DFT results

Ag2SrBaAs2 [#164] was studied in r2SCAN+rVV10 (remark: without LO-TO splitting), where its highest phonon wavenumber at q = 0 (without LO–TO splitting) equals 173 cm⁻¹.

Within r2SCAN, ScV2Pd9 [P4/mmm] is found to have an avg. Bader charge (Sc) of 1.66 e, an avg. Bader charge (V) of 1.28 e and an avg. Bader charge (Pd) of -0.47 e.

Within r2SCAN+rVV10 with HSE06 band edges, ZrNCl on SnSe2 (remark: this method failed a lab check: barrier for holes) is found to have a valence band lineup (bottom layer measured from the top layer) of 0.899 eV.

Within r2SCAN, YNiO3 [Pnma] is found to have an energy above the convex hull of 0.0 meV/atom, a cohesion energy of 5.98 eV per atom and a ρ_calc of 6.19 g/cm³.

Pt3NiO6 [#65] was studied in r2SCAN+U, where its c-axis hole mass m_h,c equals 0.27 m_0 and its hole effective mass along b equals 32 m_0.

Within r2SCAN, PtHfSr2O6 [#12] (biaxially strained by +3% in the (001) plane) is found to have a minimum optical phonon frequency ω_min at the Γ point (imaginary modes negative) of 22.08 cm⁻¹, an average ε_∞ of 5.175 and a n_∞ (orientational average) of 2.275.

Within r2SCAN, Ti3Pt4 [R-3] is found to have a titanium 3d density of states at the Fermi energy per eV per titanium atom of 0.94 and a platinum 5d density of states at the Fermi energy per eV per platinum atom of 0.21.

Experiment gives SiC (4H, P63mc) a defect level below the conduction band of 93 meV (for P, donor). Experiment gives SiC (6H, P63mc) a defect level below the conduction band of 80 meV, or 0.08 eV (for P, donor, hexagonal site). P replacing C in 2H-SiC was studied in HSE06 (remark: further charges may be stable), where its (+/0) charge transition level above the VBM equals 3.11 eV and its (+/0) charge transition level below the CBM equals 0.05 eV.

Within DD-r2SCANH, Mg2Si3GeO10 [#2] is found to have a calculated VBM–CBM gap of 8.2 eV.

Holes in Cu2O [Fd-3m] was studied in r2SCAN + SOC (remark: The undoped crystal's own electrons and holes change the coefficient by 10 μV/K or more up to 10¹⁸ per cm³ at 900 K, and the second set's often at heavier doping and lower temperature too. Those values hang on the gap, and on giving electrons and holes the same relaxation time. r2SCAN usually makes a gap too narrow. HSE06 gives these bands a gap of 2.55 eV), where its thermoelectric power at 600 K and a carrier density of 1e+18 cm⁻³ equals 696 μV/K, its thermoelectric power at 600 K and a carrier density of 1e+19 cm⁻³ equals 498 μV/K, its thermoelectric power at 600 K and a carrier density of 1e+20 cm⁻³ equals 308 μV/K and its thermoelectric power at 600 K and a carrier density of 1e+21 cm⁻³ equals 154 μV/K.

Within r2SCAN+rVV10, GaCdBr5 [#15] is found to have a VB1–VB2 splitting of 0.00 eV.

TaHTeSe [#160] was studied in r2SCAN+rVV10, where its effective mass of holes in the a–b plane equals 0.65 m_0 and its c-axis hole mass m_h,c equals 1.1 m_0.

Within r2SCAN, In2AuPd6 [#12] is found to have a density of states at the Fermi level of 0.39 per eV per atom.

Zn2AcCa [#225] was studied in r2SCAN, where its ΔH_f equals -0.3 eV per atom.

Interstitial Mn in monoclinic HfO2 [P21/c] was studied in HSE06, where its (4+/3+) charge transition level above the VBM equals 0.01 eV, its (4+/3+) charge transition level below the CBM equals 5.71 eV, its (3+/2+) charge transition level above the VBM equals 2.17 eV, its (3+/2+) charge transition level below the CBM equals 3.54 eV, its (2+/+) charge transition level above the VBM equals 4.05 eV and its (2+/+) charge transition level below the CBM equals 1.67 eV.

Fe5Hf2GeB2 [#127] was studied in r2SCAN + SOC, where its magnetization due to electron spin equals 0.25 T.

Within r2SCAN, BaIn2Sn6 [Immm] is found to have a ρ × λ (worst axis) of 36.7 ×10⁻¹⁶ Ω m².

Sm replacing Ca in CuYCaTeSe2 [#63] (at the defect's most favorable μ limit) was studied in r2SCAN+rVV10 with HSE06 band edges, where its charge-state +1 formation energy (E_F at the VB maximum) equals -0.33 eV and its charge-state 0 formation energy (E_F at the VB maximum) equals 1.09 eV.

In3Au2Ba2 [#12] was studied in r2SCAN, where its CIE 1976 lightness equals 82, its color coordinate a* equals 1, its yellowness (b*) equals 8 and its CIELAB chroma C* equals 8.

Electrons in Cs6OCl4 [R-3c] was studied in r2SCAN + SOC, where its thermoelectric power at 900 K and a carrier density of 1e+18 cm⁻³ equals -527 μV/K, its thermoelectric power at 900 K and a carrier density of 1e+19 cm⁻³ equals -331 μV/K and its thermoelectric power at 900 K and a carrier density of 1e+20 cm⁻³ equals -149 μV/K.

The 99Ru Mössbauer effect in IrRuLa2Ge4 [#38] was studied in r2SCAN, where its isomer shift at Ru nuclei with respect to a metallic Ru absorber equals -0.26 mm/s, its Ru Mössbauer quadrupole coupling constant e²qQ equals -0.06 mm/s, its electric field gradient V_zz at Ru equals -0.83 ×10²¹ V/m² and its electric field gradient asymmetry η at the ruthenium nucleus equals 0.40.

Within r2SCAN+rVV10, Cs2Pd3S4 [Fmmm] (at 300 K) is found to have an intragrain lattice thermal conductivity along a for a grain size of 100 nm of 3.6 W/mK, a κ_L along b in a single 100 nm grain of 3.5 W/mK and a c-axis lattice thermal conductivity of a single 100 nm grain of 0.49 W/mK.

Within r2SCAN, InAuY2 [#123] is found to have an yttrium 4d density of states at the Fermi energy per eV per yttrium atom of 0.80, a gold 5d density of states at the Fermi energy per eV per gold atom of 0.082, an indium 5s density of states at the Fermi energy per eV per indium atom of 0.036 and an indium 5p density of states at the Fermi energy per eV per indium atom of 0.31.

Zn2MgTe3 [#119] was studied in PBEsol, where its static ε_r equals 10.

Within r2SCAN, Al2MnTi [#63] is found to have a ⟨ε_2^inter⟩ (800–2500 nm) of 33.

P-type transport in SnLa2O2S3 [#62] was studied in HSE06 + SOC, where its thermoelectric power at 900 K and a carrier density of 1e+18 cm⁻³ equals 716 μV/K, its thermoelectric power at 900 K and a carrier density of 1e+19 cm⁻³ equals 518 μV/K, its thermoelectric power at 900 K and a carrier density of 1e+20 cm⁻³ equals 326 μV/K and its thermoelectric power at 900 K and a carrier density of 1e+21 cm⁻³ equals 160 μV/K.

Ni2ZrB2 [#139] was studied in r2SCAN, where its Zr 4d PDOS per atom integrated over occupied states equals 3.0, its E_F-referenced center of mass of the occupied Zr 4d partial DOS equals -3.24 eV, its Ni 3d PDOS per atom integrated over occupied states equals 8.7, its E_F-referenced center of mass of the occupied Ni 3d partial DOS equals -2.70 eV, its B 2p PDOS per atom integrated over occupied states equals 2.7 and its E_F-referenced center of mass of the occupied B 2p partial DOS equals -3.93 eV.

Within HSE06, SnFe2I8 [#12] is found to have a calculated VBM–CBM gap of 1.6 eV.

HfTeHBr [#160] was studied in HSE06+D3(BJ), where its minimum optical phonon frequency ω_min at the Γ point (imaginary modes negative) equals 115.2 cm⁻¹.

SnMg2Rb4Si [#38] was studied in PBE0-1/3, where its calculated VBM–CBM gap equals 1.3 eV.

Within r2SCAN+U shifted to the HSE06 gap, RhFeLi3O5 [#2] is found to have a calculated E_onset − E_g of 0.03 eV, a direct absorption onset at α = 10 μm⁻¹ of 1.79 eV, an α_direct at λ = 589 nm of 44 per μm and an ideal PCE at 0.5 μm absorber thickness (direct transitions only) of 26.6 %.

La3Li4Ge4 [#71] was studied in r2SCAN, where its electric field gradient V_zz at Li equals 0.04 ×10²¹ V/m², its electric field gradient asymmetry η at the lithium nucleus equals 0.68, its magnitude of the Li quadrupole coupling constant equals 0.041 MHz and its highest zero-field quadrupole resonance frequency of the Li nuclei equals 0.022 MHz.